DFT results

Compound & Symmetry & Method & Refractive index at 589 nm (across c) & Refractive index at 589 nm (along c) \\
\hline
NaLiBaGeS$_4$ & I$\bar{4}$ & r2SCAN shifted to the HSE06 gap & 2.18 & 2.17 \\